Simulation summary

A 2D sheet of Sc2SbAsSTe5 was studied in DFT (PBEsol) (remark: doubtful), where its electron affinity (EA) equals 4.55 eV.